Computed values

Formula  Symmetry  Functional  Remark  Result
hexagonal BaNaP  P-62m, hexagonal  HSE06 hybrid DFT  -  volume of the unit cell (9 atoms) 255.1 Å³; volume per atom 28.34 Å³
cubic TiPH  F-43m, cubic  r2SCAN meta-GGA  -  volume of the unit cell 170.0 Å³; number of formula units Z 4; volume per atom 14.16 Å³
Cu  Fm-3m  SevenNet-l3i5 (machine-learned potential)  -  unit-cell volume 47.17 Å³; number of atoms in the cell 4
tetragonal Hf3Ge2  P4/mbm, tetragonal  r2SCAN meta-GGA  -  cell volume V (Z = 2) 187.5 Å³
rhombohedral germanium monotelluride  -  PW91  -  unit-cell volume (hexagonal axes) 167.7 Å³; number of formula units Z 3
trigonal Zr3Te2I6  P-3m1, trigonal  r²SCAN+rVV10  -  volume of the conventional unit cell (Z = 1) 380.8 Å³
orthorhombic ScAgCaS3  Cmcm, orthorhombic  r2SCAN meta-GGA  -  cell volume (24 atoms) 489.4 Å³
cubic ordered Cd0.75Zn0.25S  P-43m, cubic  r2SCAN meta-GGA  -  volume of the conventional unit cell 190.4 Å³; number of atoms in the cell 8
orthorhombic AuPdSrGe2  F222, orthorhombic  PET-MAD-S 1.6 (machine-learned potential)  -  unit cell volume (Z = 4) 409.2 Å³; volume per atom 20.46 Å³
tetragonal InW8V  I4/mmm, tetragonal  DFT (PBEsol)  -  unit cell volume (40 atoms) 652.4 Å³
monoclinic Ac2Cs2Se3S  Pm, monoclinic  PET-OMat-S (machine-learned potential)  -  unit cell volume 307.3 Å³; number of formula units Z 1
rhombohedral Th5CdS4  R-3m, rhombohedral  r2SCAN meta-GGA  -  unit cell volume (hexagonal axes) 756.0 Å³; number of atoms in the cell 30; volume per atom 25.20 Å³
monoclinic W4MoNbCN5  Pm, monoclinic  HSE06 hybrid DFT  doubtful: this method may have relaxed the cell to another structure than the given one  cell volume 122.1 Å³; number of atoms in the cell 12
Zr2Au6In  C2/m  r2SCAN meta-GGA  -  volume of the unit cell 338.9 Å³; number of atoms in the cell 18; volume per atom 18.83 Å³
orthorhombic WZr3N6  Iba2, orthorhombic  r2SCAN meta-GGA  -  cell volume (Z = 8) 1014 Å³
rhombohedral Pt6PdCaSr2B2  R-3m, rhombohedral  r2SCAN meta-GGA  -  volume of the conventional unit cell (hexagonal axes) 617.4 Å³; number of atoms in the cell 36